DFT results

Within hybrid DFT (HSE06), Bi2 Cu1 S5 Ti1 (space group Cmc2_1) is found to have a largest sphere-integrated Ti moment magnitude of 0.31 μ_B.